Computed values

Formula & Symmetry & System & Functional & Remark & Energy of substitution [eV] \\
\hline
4H-Ag & - & lutetium at a substitutional site (site 2 of 2), 1 in 36 & TM & doubtful: it includes the strain energy of another functional's geometry & -0.7 \\
chalcopyrite CuAlS2 & I-42d & sulfur-site antimony, 1 in 16 & r²SCAN & - & 3.3 \\
SrB4O7 & Pmn2_1 & oxygen-site hydrogen (site 3 of 4), 1 in 28 & r²SCAN & doubtful: the cell isn't fully relaxed & 7.3 \\
Si & Ia-3 & Bi substituting for Si, 1 in 64 & WC & doubtful: it includes the strain energy of another functional's geometry & 1.3 \\
Ti2VAu & P4/mmm & gold-site cadmium, 1 in 8 & SevenNet-0 (machine-learned potential) & - & 1.0 \\
HfTa2WSi2 & Fmm2 & silicon-site germanium, 1 in 12 & GGA-PBEsol & - & 0.8 \\
SrMg4Ge3 & P4/mmm & K substituting for Sr, 1 in 4 & r²SCAN & - & 1.2 \\
InAlBP3 & P3m1 & phosphorus-site germanium (next to 1 B), 1 in 27 & r2SCAN+SOC & - & 2.3 \\
Cd2Zn3Te5 & Cm & Al substituting for Cd (site 2 of 2), 1 in 6 & r²SCAN & - & 1.4 \\
Hf2Si & I4/mcm & hafnium-site lutetium, 1 in 16 & r2SCAN+rVV10 & - & 0.7 \\
InGa3Al2N6 & P3m1 & gallium-site mercury (site 1 of 3), 1 in 12 & GGA-PBEsol & - & 4.7 \\
Nb3SnS6 & P6322 & V substituting for Nb (site 2 of 2), 1 in 12 & MACE-MPA-0 (machine-learned potential) & - & 1.0 \\
Hf4GaGeC2 & P-6m2 & carbon-site fluorine, 1 in 8 & r²SCAN & - & 0.0 \\
Sn3Te4 & R-3m & tin-site bismuth (site 2 of 2), 1 in 12 & rVV10 & - & 0.1 \\
TiNb2Mo3 & P4/mmm & niobium-site tantalum, 1 in 8 & GGA-PBEsol & - & -0.1 \\
Ti4NbAl5 & Cm & Si substituting for Al (next to 6 Al, 2 Nb and 4 Ti), 1 in 15 & PET-MAD-S 1.6 (machine-learned potential) & - & 0.1 \\